CuSbTe2 (R-3m) was studied in MACE-MPA-0 (machine-learned potential), where its volume of the conventional unit cell (hexagonal axes) equals 442.3 Å³ and its number of atoms in the cell equals 12.
Within PBEsol, AgBaCdPd (R3m) is found to have a volume of the conventional unit cell (hexagonal axes) of 310.7 Å³ and a number of formula units Z of 3.
Pd3Si (Pm-3m) was studied in r²SCAN, where its volume of the conventional unit cell (Z = 1) equals 56.66 Å³.
Within PBE+D4, CdSSeZn (P3m1) is found to have a volume of the conventional unit cell (4 atoms) of 96.76 Å³.
Within r²SCAN, B2Fe4Y (Cmmm) is found to have a volume of the conventional unit cell (Z = 2) of 164.8 Å³.
Within LDA, CaLi2O6Si2 (R-3) is found to have a volume of the conventional unit cell (hexagonal axes, Z = 3) of 369.7 Å³.
PrNi2Sb2 (I4/mmm) was studied in PBE (remark: not the ground state), where its volume of the conventional unit cell equals 205.9 Å³ and its number of formula units Z equals 2.
GdOPZn (R-3m) was studied in r²SCAN, where its volume of the conventional unit cell (hexagonal axes) equals 403.9 Å³ and its number of atoms in the cell equals 24.
Within PBEsol, AgAl5 (C2/m) is found to have a volume of the conventional unit cell (12 atoms) of 194.8 Å³.
AuCuIn2Te4 (I-4) was studied in PET-OMAD-S (machine-learned potential), where its volume of the conventional unit cell (Z = 2) equals 499.7 Å³.
Within HSE06, YbB12 (Fm-3m) is found to have a volume of the conventional unit cell (Z = 4) of 416.8 Å³ and a volume per atom of 8.015 Å³.
Within r²SCAN, AlBaLiSb2 (I-4m2) is found to have a volume of the conventional unit cell (10 atoms) of 281.7 Å³ and a volume per atom of 28.17 Å³.
Cr10Rh3Al2 (I4/mmm) was studied in r²SCAN, where its volume of the conventional unit cell (Z = 2) equals 407.1 Å³ and its volume per atom equals 13.57 Å³.
Ti6InGa (P-6m2) was studied in MACE-MPA-0 (machine-learned potential), where its volume of the conventional unit cell equals 138.2 Å³, its number of atoms in the cell equals 8 and its volume per atom equals 17.27 Å³.
Within r²SCAN, CO2 (Cc) is found to have a volume of the conventional unit cell (Z = 8) of 188.1 Å³.
FeNi5 (Cmmm) was studied in PET-OMat-S (machine-learned potential), where its volume of the conventional unit cell (12 atoms) equals 130.9 Å³.